Crystal; Space group; Case; Method; Result
orthorhombic SrNbO3; -; temperature: 300 K; r2SCAN; "median free path of the heat carriers 4.7 nm; median group velocity vg of the heat carriers 3.0 km/s; median lifetime of the phonons responsible for heat conduction 1.8 ps"
Cs2InSbCl6; Fm-3m; -; r2SCAN; bulk modulus 18 GPa